Calculated properties

crystal & space group & functional & result \\
\hline
orthorhombic In1 K2 Na1 Sb2 & Ibam & r²SCAN & cell volume V (24 atoms) 829.9 Å³ \\
tetragonal Ag1 Zn2 Zr1 & P4/mmm & r²SCAN & cell volume V 69.61 Å³; number of formula units Z 1; volume per atom 17.40 Å³ \\
tetragonal Cl1 Pm1 Te1 & P4/nmm & r²SCAN+rVV10 & cell volume V (Z = 2) 159.8 Å³ \\
Cs6FeCoO5 & Cm & PBE+U & cell volume V 699.1 Å³; number of formula units Z 2; volume per atom 26.89 Å³ \\
monoclinic Ca1 O8 Sn2 Sr3 & Pm & rigid-ion Morse (force field) & cell volume V (14 atoms) 204.2 Å³ \\
K3NaS4O10 & Pm & AM05 & cell volume V 315.8 Å³; number of formula units Z 1 \\
tetragonal Ni1 Si2 Ti2 & P4/mbm & SevenNet-0 (machine-learned potential) & cell volume V 137.9 Å³; number of atoms in the cell 10 \\
trigonal O6 Rb1 Ta1 Te1 & P-31c & r²SCAN & cell volume V 306.0 Å³; number of formula units Z 2 \\